Calculated properties

| formula | symmetry | case | theory | remark | result |
|---|---|---|---|---|---|
| Nb3Rh | Pm-3n | - | r²SCAN | - | V_zz(Nb) 9.61 ×10²¹ V/m²; η_Q(Nb) 0.00; magnitude of C_Q(Nb) 74.3 MHz; Nb NQR frequency ν_NQR (highest line) 12.4 MHz; V_zz(Rh) 0.00 ×10²¹ V/m² |
| BiSbS2I2 | Pmn21 | sheet, 1 layer | HSE06@PBE | doubtful: the k-points may have missed a band edge, or a crossing of bands | computed direct gap E_g,dir 2.440 eV |
| In2Ga5P7 | I-4m2 | - | PET-OMAD-S (machine-learned potential) | - | volume per atom 21.5 Å3/atom |
| Ba₂MgO₃ | C2/c | hole carriers | HSE06+SOC | - | 900 K Seebeck coefficient when doped to 1e+18 carriers per cubic centimeter 850 μV/K; 900 K Seebeck coefficient when doped to 1e+19 carriers per cubic centimeter 651 μV/K; 900 K Seebeck coefficient when doped to 1e+20 carriers per cubic centimeter 453 μV/K; 900 K Seebeck coefficient when doped to 1e+21 carriers per cubic centimeter 259 μV/K |
| alpha-Cu3V2O8 | P-1 | - | r2SCAN+DMFT at 600 K | - | magnetic-ion contribution to the states at the poorer edge of the DMFT gap (0 if there is no gap or a wide band sets it) 42 % |
| SrBi₂O₆ | P3̄1m | (0001)-oriented surface | r2SCAN+rVV10 | about 1.9 eV more on a face of like energy | surface semilocal IP 5.74 eV; surface semi-local DFT electron affinity (EA) 3.96 eV |
| KEuPd₄ | F4̄3m | - | r²SCAN | - | wavelength of the dip in R(λ) 580 nm; reflectance at the dip minimum 49 % |
| Y2Si2O7 | P21/m | - | r²SCAN | - | single-axis rms displacement u_rms (Y, 298 K) 0.068 angstrom; single-axis rms displacement u_rms (Si, 298 K) 0.064 angstrom; single-axis rms displacement u_rms (O, 298 K) 0.084 angstrom |
| bixbyite diindium trioxide | - | Ga_In | HSE | - | magnetic moment (q = +1) 1 Bohr magnetons; magnetic moment (q = 0) 0 Bohr magnetons |
| Cs₄CoFe₄AlGe₆O₂₄ | P1̄ | - | r2SCAN+U | - | volume per atom 17.5 Å3/atom |
| NaCdAuTe₂ | Pccm | - | r2SCAN+rVV10 | - | electron DOS mass m_de 0.35 m_0; electron effective density of states (Nc) at 300 K 5.2e+18 per cm³; spacing of the two lowest CBs 0.87 eV; m_h 0.92 m_0; valence-band density-of-states effective mass 1.9 m_0; N_V (300 K) 6.8e+19 per cm³ |
| cubic BaF₂(110) on a cubic HfO₂(110) substrate | - | - | r2SCAN+rVV10 | - | work of separation (WoS) 1.09 J/m^2; shortest film–substrate distance 2.12 angstrom; interface dipole (ID) -2.23 eV |
| Bi₄As₃Se | Pm | - | r²SCAN | - | lowest ω_opt(Γ) (< 0 if imaginary) 37.13 cm⁻¹ |
| CoRh₂Cd | Fm3̄m | - | r²SCAN | - | modulus of rigidity (G) 46 GPa; elastic modulus 127 GPa |
| Mg₂Rh₄InSn | P4/mmm | - | r²SCAN | - | V_zz(Sn) 0.28 ×10²¹ V/m²; η_Q(Sn) 0.00 |
| K₄CeAc₃O₈ | R3̄m | - | r2SCAN+U | - | V_zz(Ac) 44.6 ×10²¹ V/m²; η_Q(Ac) 0.23 |
| BiMnSe3 | P21/m | - | r2SCAN+rVV10 | - | net magnetization 0.80 μ_B/atom |
| NbRuRhPt | Pmmm | - | r²SCAN | - | magnitude of C_Q(Ru) 44.0 MHz; Ru NQR frequency ν_NQR (highest line) 13.2 MHz; V_zz(Rh) 2.39 ×10²¹ V/m² |
| HfSnO4 | Cmmm | - | r²SCAN | - | C11 427 GPa; C12 16.9 GPa; C13 169 GPa; C22 460 GPa; C23 129 GPa; C33 459 GPa |
| Sr₂ZnSbO₆ | R3̄ | - | r²SCAN | - | bare intraband plasma frequency ħω_p 1.99 eV; minimum unscreened plasma energy over polarizations 1.92 eV; lowest plasmon energy ħω_pl 1.57 eV; transparency window width above the plasmon energy 0.00 eV; solar absorptance of an opaque sample 76 %; visible light transmittance of a 10 nm film 95 % |
| BaB2Se4 | I4/m | - | r²SCAN | - | nearest-neighbour bond length d(B–Se) 2.07 angstrom; nearest-neighbour bond length d(Ba–Se) 3.33 angstrom |
| CuHg₂AlS₄ | I4̄ | neutral V_Al, Al-rich | r²SCAN | - | E_f (unrelaxed) 5.50 eV |
| PbIrCl6 | P-1 | - | r2SCAN+rVV10 | - | Bader volume averaged over Pb sites 22.8 Å³; Bader volume averaged over Ir sites 13.9 Å³; Bader volume averaged over Cl sites 27.0 Å³ |
| C13H13NOS | Pc | - | HSE | - | computed electronic band gap 4.33 eV |
| Ti3TaZn | C2/m | - | r²SCAN | - | size of the spin moment per tantalum atom with spin-orbit interaction included 0.19 Bohr magnetons |
| HgWMoSe₄ | P2₁/m | - | HSE | - | computed electronic band gap 0.83 eV |
| Sc2NH2 | P-3m1 | - | phonons alone in r2SCAN, at 300 K | - | mean free path of conduction electrons at 300 K with the r2SCAN meta-GGA 6.6 nm |
| BaNiGa | P2₁/c | - | r²SCAN | - | bare intraband plasma frequency ħω_p 2.24 eV; minimum unscreened plasma energy over polarizations 1.78 eV; lowest plasmon energy ħω_pl 10.24 eV; solar absorptance of an opaque sample 48 %; visible light transmittance of a 10 nm film 36 %; width of the hyperbolic region 0.00 eV |
| ordered Zr₀.₅Ti₀.₅ | Amm2 | - | r²SCAN | - | width of the hyperbolic region 0.00 eV; mean ε2 over 800–2500 nm (interband only, no Drude term) 56 |
| NaCu3Te2 | R-3m | electrons | r2SCAN+SOC | The undoped crystal's own electrons and holes change the coefficient by 10 μV/K or more up to 10¹⁸ per cm³ at 600 K and up to 10¹⁹ at 900 K, and the second set's often at heavier doping and lower temperature too. Those values hang on the gap, and on giving electrons and holes the same relaxation time. r2SCAN usually makes a gap too narrow. HSE06 gives these bands a gap of 0.79 eV | 300 K Seebeck coefficient when doped to 1e+18 carriers per cubic centimeter -215 μV/K; 300 K Seebeck coefficient when doped to 1e+19 carriers per cubic centimeter -77 μV/K; 300 K Seebeck coefficient when doped to 1e+20 carriers per cubic centimeter -76 μV/K |
| scheelite strontium tungsten oxide | - | -1.5% uniaxial strain along [110] | PET-OMat-S (machine-learned potential) | - | elastic strain energy 0.917 meV/atom; stress along the uniaxial loading direction (positive for tension) -1.276 GPa |
| RbHoSe₂ | R3̄m | - | r2SCAN+rVV10 | - | electron DOS mass m_de 1.3 m_0; electron effective density of states (Nc) at 300 K 3.7e+19 per cm³; spacing of the two lowest CBs 2.45 eV; m_h 0.69 m_0; valence-band density-of-states effective mass 1.4 m_0; N_V (300 K) 4.2e+19 per cm³ |